- MgCu3 (Pm-3m), lattice fixed to that of Cu3Ag: LDA density of states within about 0.2 eV of the Fermi level 0.292 states/eV per atom, shear modulus (Hill average) 48.96 GPa, Young's modulus (Hill average) 130.2 GPa, elastic constant C11 154.6 GPa, elastic constant C12 113.8 GPa, elastic constant C44 86.73 GPa